DFT results

r2SCAN+rVV10 run on AuI₆Np (space group C2/m) finished: net moment = 2.06 μB/formula unit
PW91 run on CeGa2Al2 (space group I4/mmm) finished: net moment = 0.73 μB per formula unit
DFT-r2SCAN run on CdMn₄Ni₃O₁₂ (space group Im-3) (remark: another spin order may be lower) finished: net moment = 6.02 μB/formula unit
DFT-r2SCAN run on NSeU (space group P4/nmm) finished: total magnetic moment = 1.00 μB/formula unit
DFT-r2SCAN run on Li2Zr2N3 (space group R-3m) finished: total spin moment = 0.00 μB/formula unit
DFT-r2SCAN run on Co3RhSi2 (space group R-3m) (remark: the magnetic order is undecided) finished: magnetic moment per formula unit = 3.63 μB
DFT-PBEsol run on Ni₃Sb (space group R-3m) (remark: another spin order may be lower) finished: net moment = 0.78 μB/formula unit
DFT-r2SCAN run on Cl₄I₅Re₃ (space group P2₁/m) finished: net magnetic moment = 0.00 μB per formula unit
r2SCAN+U run on MnRe2O8 (space group Cm) finished: net magnetic moment per formula unit = 0.00 μB
DFT-PBEsol run on AuGePr (space group P6₃mc) (remark: other calculations of this phase find no net moment) finished: total magnetic moment = 2.07 μB/formula unit
PBEsol+SOC run on DyPtSi₃ (space group I4mm) (remark: another spin order may be lower) finished: magnetic moment = 4.50 μB/formula unit
DFT-HSE06 run on Sr2O(O2) (space group I41/amd) finished: total spin moment per formula unit = 0.00 μB
DFT-HSE06 run on AgCl₄Cs₂ (space group Cmmm) finished: net moment = 0.00 μB per formula unit
optB86b-vdW run on SnBr2 (space group Pnma) finished: magnetic moment = 0.00 μB per formula unit
PBEsol+SOC run on Al₂CuPdTi₂ (space group C2/m) (remark: another spin order may be lower) finished: net magnetic moment per formula unit = 2.02 μB
r2SCANh run on Co₅HgO₄₂Si₁₂Sr₁₂ (space group P1) (remark: the magnetic order is undecided) finished: magnetic moment = 3.00 μB/formula unit
r2SCAN+U run on F₈Pu₂Zn (space group C2/m) finished: total magnetic moment = 0.00 μB/formula unit
r2SCAN+U run on GdZn7Ni12O31F (space group Cm) (remark: the magnetic order is undecided) finished: net magnetic moment = 9.00 μB per formula unit
DFT-HSE06 run on O₄SbYb (space group I4₁md) finished: net magnetic moment per formula unit = 1.00 μB
DFT-r2SCAN run on Bi2Si3O6(BO3)2 (space group I213) finished: total spin moment = 0.00 μB per formula unit
DFT-HSE06 run on ZrCrTa2C4 (space group C2/m) (remark: another spin order may be lower) finished: total magnetic moment = 2.46 μB per formula unit
EV93 run on Ni₂Pt₇ (space group P-31m) (remark: other calculations of this phase find no net moment) finished: net magnetic moment per formula unit = 3.89 μB
r2SCAN+U run on CaLaFeSbO6 (space group P1) finished: net magnetic moment per formula unit = 0.00 μB
DFT-r2SCAN run on Rb3Au2Br (space group I4/mmm) finished: net magnetic moment = 0.00 μB/formula unit
DFT-r2SCAN run on Tm5Rh2In4 (space group Pbam) (remark: 4f moments left out) finished: magnetic moment = 0.00 μB/formula unit
DFT-r2SCAN run on Ge₂O₆Sn (space group C2/c) finished: magnetic moment = 0.00 μB per formula unit
DFT-PBE run on LuCo6Ge6 (space group P6/mmm) finished: magnetic moment = 0.00 μB/formula unit
DFT-r2SCAN run on Al₂MoTi (space group P2₁/m) finished: net magnetic moment per formula unit = 0.00 μB
DFT-PBE run on Al₂Fe₃Si₄ (space group Cmcm) finished: total magnetic moment = 0.00 μB/formula unit
DFT-HSE06 run on NiGa2Se4 (space group P-42m) (remark: another spin order may be lower) finished: net moment = 2.00 μB/formula unit
DFT-r2SCAN run on Ba₂₄MnMo₇O₄₈ (space group P1) (remark: the magnetic order is undecided) finished: magnetic moment per formula unit = 3.00 μB
DFT-r2SCAN run on Cs2BaPuO6 (space group Fm-3m) finished: total magnetic moment per formula unit = 0.00 μB